First-principles data

We ran r²SCAN on the 193Ir Mössbauer spectrum of La6IrPd3 (P21/c) and found that its δIS (Ir, rel. to Ir metal) is 3.92 mm/s.

When the 193Ir Mössbauer spectrum of BiIrO4 (P21/c) is calculated with r²SCAN, the δIS (Ir, rel. to Ir metal) is -0.49 mm/s.